{"compound": "Ge9Si", "space_group": "R3m", "method": "LDA", "unit-cell volume (hexagonal axes) [Å³]": 647.3, "number of formula units Z": 3}
{"compound": "orthorhombic K2Pd3Se4", "space_group": "Fmmm, no. 69", "method": "PBEsol", "unit-cell volume (36 atoms) [Å³]": 897.9}
{"compound": "tetragonal PSc4Te4", "space_group": "I4/m, no. 87", "method": "PBEsol", "unit-cell volume [Å³]": 456.2, "number of formula units Z": 2}
{"compound": "tetragonal CoCu2O2S2Sr2", "space_group": "I4/mmm, no. 139", "method": "r2SCAN", "unit-cell volume (18 atoms) [Å³]": 282.4}
{"compound": "L10 CuNi", "method": "PET-OMat-S (machine-learned potential)", "unit-cell volume (Z = 1) [Å³]": 22.38, "volume per atom [Å³]": 11.19}
{"compound": "trigonal CaO6PbS", "space_group": "P312, no. 149", "method": "HSE06", "unit-cell volume [Å³]": 110.9, "number of atoms in the cell": 9}
{"compound": "hexagonal CuGa2Ti6", "space_group": "P-62m, no. 189", "method": "PBEsol", "unit-cell volume (9 atoms) [Å³]": 141.3, "volume per atom [Å³]": 15.70}
{"compound": "monoclinic AlGa2PTe3", "space_group": "Cm, no. 8", "method": "PET-OMAD-S (machine-learned potential)", "unit-cell volume (Z = 2) [Å³]": 379.0}
{"compound": "URhPtAlSi", "space_group": "P4/nmm", "method": "r2SCAN", "unit-cell volume [Å³]": 175.5, "number of formula units Z": 2}
{"compound": "Mg2CdSe3", "space_group": "P63mc", "method": "r2SCAN+rVV10", "unit-cell volume (Z = 2) [Å³]": 322.0, "volume per atom [Å³]": 26.83}
{"compound": "K2CaC2O6", "space_group": "R-3m", "method": "LDA", "unit-cell volume (hexagonal axes) [Å³]": 426.1, "number of formula units Z": 3, "volume per atom [Å³]": 12.91}
{"compound": "tetragonal Ca2GaNRu", "space_group": "P4/mmm, no. 123", "method": "r2SCAN", "unit-cell volume (5 atoms) [Å³]": 93.15}